r2SCAN+rVV10 gives amorphous germanium-phosphorus-selenium (30 at.% Ge, 10 at.% P and 60 at.% Se) (remark: a learned potential made the glass) an isochoric specific heat capacity from harmonic phonons at 100 K of 0.221 J g⁻¹ K⁻¹, an isochoric specific heat capacity from harmonic phonons at 150 K of 0.271 J g⁻¹ K⁻¹, an isochoric specific heat capacity from harmonic phonons at 200 K of 0.298 J g⁻¹ K⁻¹, an isochoric specific heat capacity from harmonic phonons at 250 K of 0.313 J g⁻¹ K⁻¹, an isochoric specific heat capacity from harmonic phonons at 300 K of 0.322 J g⁻¹ K⁻¹ and an isochoric specific heat capacity from harmonic phonons at 400 K of 0.331 J g⁻¹ K⁻¹.

r2SCAN+rVV10 gives a-HfSiOx (Hf:Si = 63:37) (remark: a learned potential made the glass) an isochoric specific heat capacity from harmonic phonons at 100 K of 0.137 J g⁻¹ K⁻¹, an isochoric specific heat capacity from harmonic phonons at 150 K of 0.204 J g⁻¹ K⁻¹, an isochoric specific heat capacity from harmonic phonons at 200 K of 0.259 J g⁻¹ K⁻¹, an isochoric specific heat capacity from harmonic phonons at 250 K of 0.302 J g⁻¹ K⁻¹, an isochoric specific heat capacity from harmonic phonons at 300 K of 0.336 J g⁻¹ K⁻¹ and an isochoric specific heat capacity from harmonic phonons at 400 K of 0.382 J g⁻¹ K⁻¹.

r2SCAN+rVV10 gives a-Sn0.45In0.35Zr0.14Ge0.06Ox (remark: a learned potential made the glass) an isochoric specific heat capacity from harmonic phonons at 500 K of 0.451 J g⁻¹ K⁻¹ and an isochoric specific heat capacity from harmonic phonons at 600 K of 0.466 J g⁻¹ K⁻¹.

r2SCAN+rVV10 gives a-SiCNH (atomic ratio Si:C:N:H = 17:49:10:24, mass density 1.893 g cm⁻³) (remark: a learned potential made the glass) an isochoric specific heat capacity from harmonic phonons at 500 K of 1.28 J g⁻¹ K⁻¹ and an isochoric specific heat capacity from harmonic phonons at 600 K of 1.42 J g⁻¹ K⁻¹.

r2SCAN+rVV10 predicts that a-Ge0.49Te0.32Se0.19 (remark: a learned potential made the glass) has an isochoric specific heat capacity from harmonic phonons at 100 K of 0.205 J g⁻¹ K⁻¹, an isochoric specific heat capacity from harmonic phonons at 150 K of 0.237 J g⁻¹ K⁻¹, an isochoric specific heat capacity from harmonic phonons at 200 K of 0.251 J g⁻¹ K⁻¹, an isochoric specific heat capacity from harmonic phonons at 250 K of 0.258 J g⁻¹ K⁻¹, an isochoric specific heat capacity from harmonic phonons at 300 K of 0.263 J g⁻¹ K⁻¹ and an isochoric specific heat capacity from harmonic phonons at 400 K of 0.267 J g⁻¹ K⁻¹.

r2SCAN+rVV10 predicts that a-Se0.53Ge0.25Si0.22 (remark: a learned potential made the glass) has an isochoric specific heat capacity from harmonic phonons at 100 K of 0.229 J g⁻¹ K⁻¹, an isochoric specific heat capacity from harmonic phonons at 150 K of 0.282 J g⁻¹ K⁻¹, an isochoric specific heat capacity from harmonic phonons at 200 K of 0.313 J g⁻¹ K⁻¹, an isochoric specific heat capacity from harmonic phonons at 250 K of 0.332 J g⁻¹ K⁻¹, an isochoric specific heat capacity from harmonic phonons at 300 K of 0.344 J g⁻¹ K⁻¹ and an isochoric specific heat capacity from harmonic phonons at 400 K of 0.357 J g⁻¹ K⁻¹.

r2SCAN+rVV10 gives amorphous C42H29Si29 at 2.034 g/cm³ (remark: a learned potential made the glass) an isochoric specific heat capacity from harmonic phonons at 100 K of 0.196 J g⁻¹ K⁻¹, an isochoric specific heat capacity from harmonic phonons at 150 K of 0.376 J g⁻¹ K⁻¹, an isochoric specific heat capacity from harmonic phonons at 200 K of 0.557 J g⁻¹ K⁻¹, an isochoric specific heat capacity from harmonic phonons at 250 K of 0.724 J g⁻¹ K⁻¹, an isochoric specific heat capacity from harmonic phonons at 300 K of 0.870 J g⁻¹ K⁻¹ and an isochoric specific heat capacity from harmonic phonons at 400 K of 1.09 J g⁻¹ K⁻¹.

r2SCAN+rVV10 gives amorphous zirconium lanthanum oxynitride (Zr0.54La0.46O1.493N0.185) (remark: a learned potential made the glass) an isochoric specific heat capacity from harmonic phonons at 500 K of 0.438 J g⁻¹ K⁻¹ and an isochoric specific heat capacity from harmonic phonons at 600 K of 0.449 J g⁻¹ K⁻¹.

r2SCAN predicts that amorphous Zr69Ca19B7P5 (remark: a learned potential made the glass; the alloy has partly unmixed) has an isochoric specific heat capacity from harmonic phonons at 100 K of 0.232 J g⁻¹ K⁻¹, an isochoric specific heat capacity from harmonic phonons at 150 K of 0.279 J g⁻¹ K⁻¹, an isochoric specific heat capacity from harmonic phonons at 200 K of 0.302 J g⁻¹ K⁻¹, an isochoric specific heat capacity from harmonic phonons at 250 K of 0.314 J g⁻¹ K⁻¹, an isochoric specific heat capacity from harmonic phonons at 300 K of 0.322 J g⁻¹ K⁻¹ and an isochoric specific heat capacity from harmonic phonons at 400 K of 0.330 J g⁻¹ K⁻¹.

r2SCAN+rVV10 gives a-Hf0.84Nb0.16Ox (remark: a learned potential made the glass) an isochoric specific heat capacity from harmonic phonons at 100 K of 0.122 J g⁻¹ K⁻¹, an isochoric specific heat capacity from harmonic phonons at 150 K of 0.183 J g⁻¹ K⁻¹, an isochoric specific heat capacity from harmonic phonons at 200 K of 0.231 J g⁻¹ K⁻¹, an isochoric specific heat capacity from harmonic phonons at 250 K of 0.266 J g⁻¹ K⁻¹, an isochoric specific heat capacity from harmonic phonons at 300 K of 0.293 J g⁻¹ K⁻¹ and an isochoric specific heat capacity from harmonic phonons at 400 K of 0.327 J g⁻¹ K⁻¹.

r2SCAN+rVV10 predicts that a-Sn0.54Zn0.31Zr0.08In0.07Ox (remark: a learned potential made the glass) has an isochoric specific heat capacity from harmonic phonons at 500 K of 0.472 J g⁻¹ K⁻¹ and an isochoric specific heat capacity from harmonic phonons at 600 K of 0.487 J g⁻¹ K⁻¹.

r2SCAN+rVV10 predicts that amorphous titanium-oxygen (33.3 at.% Ti and 66.7 at.% O) (remark: a learned potential made the glass) has an isochoric specific heat capacity from harmonic phonons at 100 K of 0.236 J g⁻¹ K⁻¹, an isochoric specific heat capacity from harmonic phonons at 150 K of 0.391 J g⁻¹ K⁻¹, an isochoric specific heat capacity from harmonic phonons at 200 K of 0.516 J g⁻¹ K⁻¹, an isochoric specific heat capacity from harmonic phonons at 250 K of 0.611 J g⁻¹ K⁻¹, an isochoric specific heat capacity from harmonic phonons at 300 K of 0.680 J g⁻¹ K⁻¹ and an isochoric specific heat capacity from harmonic phonons at 400 K of 0.770 J g⁻¹ K⁻¹.

r2SCAN+rVV10 gives a-Se0.72As0.28 (remark: a learned potential made the glass) an isochoric specific heat capacity from harmonic phonons at 500 K of 0.315 J g⁻¹ K⁻¹ and an isochoric specific heat capacity from harmonic phonons at 600 K of 0.316 J g⁻¹ K⁻¹.

r2SCAN+rVV10 gives a-Al0.81Ta0.07Hf0.06La0.06Ox (remark: a learned potential made the glass) an isochoric specific heat capacity from harmonic phonons at 100 K of 0.176 J g⁻¹ K⁻¹, an isochoric specific heat capacity from harmonic phonons at 150 K of 0.295 J g⁻¹ K⁻¹, an isochoric specific heat capacity from harmonic phonons at 200 K of 0.398 J g⁻¹ K⁻¹, an isochoric specific heat capacity from harmonic phonons at 250 K of 0.481 J g⁻¹ K⁻¹, an isochoric specific heat capacity from harmonic phonons at 300 K of 0.547 J g⁻¹ K⁻¹ and an isochoric specific heat capacity from harmonic phonons at 400 K of 0.637 J g⁻¹ K⁻¹.

r2SCAN+rVV10 gives a-Al0.57Mg0.33Si0.1Ox (remark: a learned potential made the glass) an isochoric specific heat capacity from harmonic phonons at 500 K of 1.03 J g⁻¹ K⁻¹ and an isochoric specific heat capacity from harmonic phonons at 600 K of 1.08 J g⁻¹ K⁻¹.

r2SCAN+rVV10 predicts that a-La0.41Zr0.3Ta0.29Ox (remark: a learned potential made the glass) has an isochoric specific heat capacity from harmonic phonons at 500 K of 0.395 J g⁻¹ K⁻¹ and an isochoric specific heat capacity from harmonic phonons at 600 K of 0.406 J g⁻¹ K⁻¹.